First-principles data

Q: What does r2SCAN give for LaMgSi in C2/m?
A: The colour CIELAB (L*) is 77, the colour CIELAB (a*) is 1, the colour CIELAB (b*) is 1 and the colour CIELAB (C*) is 1.

Q: What does r2SCAN give for TiV5 in C2/m?
A: The magnetic moment is 0.0 μB/atom.